With r2SCAN, we obtain for lanthanum europium cobalt hydride (LaEuCoH6) [F-43m, No. 216] a DOS at E_F of 0.016 per eV per atom.
With r2SCAN, we obtain for Ti3Fe4Ge4 [Immm] a DOS at E_F of 0.53 per eV per atom.
With r2SCAN, we obtain for the Ru-Al compound RuAl12 [Im-3, No. 204] a DOS at E_F of 0.26 per eV per atom.
With r2SCAN, we obtain for the Ag-Au-Sn compound Ag2Au4Sn [Cmmm, No. 65] a DOS at E_F of 0.37 per eV per atom.